Calculations on conduction electrons in CuPSr (P6_3/mmc, no. 194) with HSE06 + spin-orbit coupling yield a 600 K Seebeck coefficient when doped to 1e+18 carriers per cubic centimeter of 34 μV/K, a 600 K Seebeck coefficient when doped to 1e+19 carriers per cubic centimeter of -362 μV/K, a 600 K Seebeck coefficient when doped to 1e+20 carriers per cubic centimeter of -245 μV/K and a 600 K Seebeck coefficient when doped to 1e+21 carriers per cubic centimeter of -90 μV/K.

With r2SCAN+rVV10 with HSE06 band edges, we obtain for Cl on S's site in Ba3ThSe5S2 (Imm2) a N_unpaired (q = +1) of 0.00, a N_unpaired (q = 0) of 1 and a N_unpaired (q = -1) of 0.00.

With r2SCAN, we obtain for PdTiZr6 (I4/mmm, no. 139) a net magnetization of 0.00 μB/atom.

With r2SCAN+SOC, we obtain for antifluorite Rb2O (Fm-3m) a computed Eg of 1.82 eV.

Calculations on CN3S4Sc8 (R-3m, no. 166) with r2SCAN yield a colour parameter L* of 54, an a* (CIELAB colour) of -8, a color parameter b* of -8 and a CIELAB chroma C* of 12.

Calculations on N3Sc2Y (P-3m1, no. 164) with r2SCAN yield a centroid of the Y-projected phonon DOS of 207 cm⁻¹, a centroid of the Sc-projected phonon DOS of 262 cm⁻¹ and a centroid of the N-projected phonon DOS of 447 cm⁻¹.

With r2SCAN, we obtain for LaScSn (P4/nmm) a plasma frequency of 2.01 eV, an rms Fermi velocity ⟨v_F²⟩^(1/2) of 2.75 ×10⁵ m/s, a ρλ of 36.2 ×10⁻¹⁶ Ω m², a lowest free-carrier plasma energy of 1.73 eV, a maximum Drude plasma frequency of 2.13 eV and a product of resistivity and electron mean free path along the most favourable axis of 32.7 ×10⁻¹⁶ Ω m².

Calculations on Mo3NSn (Pm-3m, no. 221) with r2SCAN yield a ⟨q_Bader⟩(Mo) of 0.62 e, a ⟨q_Bader⟩(Sn) of -0.26 e and a ⟨q_Bader⟩(N) of -1.59 e.

With r2SCAN, we obtain for IrO3 (P6_322, no. 182) a plasma frequency of 3.71 eV, an rms Fermi velocity ⟨v_F²⟩^(1/2) of 2.95 ×10⁵ m/s, a ρλ of 11.0 ×10⁻¹⁶ Ω m², a lowest free-carrier plasma energy of 3.16 eV, a maximum Drude plasma frequency of 4.62 eV and a product of resistivity and electron mean free path along the most favourable axis of 7.64 ×10⁻¹⁶ Ω m².

With r2SCAN+U, we obtain for Mn8O21 (P-1, no. 2) an average Bader volume per Mn atom of 7.5 Å^3 and an average Bader volume per O atom of 15.2 Å^3.

With r2SCAN+U, we obtain for CrMg14NiO16 (Pmmm, no. 47) a hull distance of 56 meV per atom and a D_calc of 3.92 g/cm³.

With PBEsol, we obtain for K3NbS4 (I-43m) a lowest optical-branch frequency at the BZ center (negative for an imaginary mode) of 53.77 cm⁻¹, a relative permittivity εr (electronic contribution, averaged over directions) of 4.114, a n∞ (orientational average) of 2.028 and a Δn (ne − no) of 0.000.